- ReTlO<sub>4</sub> [Cmc2<sub>1</sub>]: HSE06, on the structure from r2SCAN, of the electrons alone, at long wavelengths refractive index n (HSE06) 1.790, Δn (HSE06) 0.021